First-principles data

Compound & Method & Contrast for dense lines and spaces on the mask [%] & Mask-induced best-focus difference between two pitches [nm] \\
\hline
bcc As & Meep, on r2SCAN & 92.2 & 16.0 \\